ZnMnS2 [#156]; DFT-LDA (remark: other calculations of this phase find no net moment); total magnetic moment per formula unit 5.0 μB
CrAl6 [P312]; r2SCAN meta-GGA (remark: the magnetic order is undecided); net moment 0.09 μB/formula unit
Na2TlBiSe4 [#166]; r2SCAN meta-GGA; magnetic moment per formula unit 0.00 μB
GdTi2Ir2 [#69]; r2SCAN meta-GGA (remark: another spin order may be lower); magnetic moment per formula unit 8.05 μB
Ni2Si2O7 [C2/m]; PBE+U (remark: another spin order may be lower); total magnetic moment 2.00 μB per formula unit
Cu2Ga2TaSe5 [#6]; r2SCAN+rVV10; total magnetic moment 0.00 μB per formula unit
Ba2SmMgN3 [#8]; r2SCAN meta-GGA (remark: 4f moments left out); total magnetic moment 0.00 μB/formula unit
CuZr3(P2O7)4 [P1]; PBE0 (remark: the magnetic order is undecided); total magnetization per formula unit 3.00 μB
UPt2Sn [#194]; r2SCAN+SOC (remark: other calculations of this phase find no net moment); magnetic moment 1.61 μB/formula unit
calcium iridate [#63]; r2SCAN meta-GGA; magnetic moment 1.0 μB per formula unit
ThCoSi [#109]; r2SCAN meta-GGA; magnetic moment per formula unit 0.8 μB
CuAl3Se [R-3m]; r2SCAN meta-GGA; total spin moment 0.00 μB per formula unit
RbKNaF4 [#36]; r2SCAN meta-GGA; magnetic moment 0.00 μB per formula unit
KMgNiIO6 [#149]; r2SCAN meta-GGA; total magnetization per formula unit 2.0 μB
Sc2MoFe3 [#166]; r2SCAN meta-GGA; magnetic moment 0.00 μB per formula unit
KBaCu [#164]; r2SCAN meta-GGA; total spin moment 0.00 μB/formula unit
sodium manganese trichloride [#148]; r2SCAN+U; total magnetic moment 0.00 μB/formula unit
Y2InThN2 [P63/mmc]; DFT (PBEsol); magnetic moment per formula unit 0.00 μB
Ca5Ga2As6 [Pbam]; r2SCAN meta-GGA; total magnetization per formula unit 0.00 μB
Mn2VSi [#216]; DFT (PBEsol) (remark: doubtful; another spin order may be lower); magnetic moment per formula unit 0.89 μB
CaZnGe [#62]; HSE06 hybrid DFT; total spin moment 0.00 μB per formula unit
Ag4NiO2F [#12]; DFT (PBEsol); total magnetic moment 0.00 μB per formula unit
Sr2FeAlO6 [#123]; r2SCAN meta-GGA; total magnetic moment 3.56 μB/formula unit
CaLaAlTiO6 [#146]; r2SCAN meta-GGA; magnetic moment 0.00 μB per formula unit
La3AsN [#148]; r2SCAN meta-GGA (remark: the magnetic order is undecided); total spin moment 1.54 μB/formula unit
UO2(H2PO2)2·H2O [#14]; r2SCAN+rVV10; net moment 0.00 μB/formula unit
trisodium antimonate [#13]; r2SCAN meta-GGA; total spin moment 0.00 μB per formula unit
Ir3Fe3Ni [#63]; DFT (PBEsol); net magnetic moment 0.00 μB/formula unit
Cr2SiO5 [#141]; r2SCAN meta-GGA; magnetic moment 0.00 μB/formula unit
MnPdF6 [R-3]; r2SCAN+U; net magnetic moment 5.00 μB/formula unit
kesterite Ag2ZnGeS4 [I-4]; r2SCAN meta-GGA; total spin moment per formula unit 0.00 μB
dicopper sulfide [#14]; r2SCAN+rVV10; total spin moment 0.00 μB per formula unit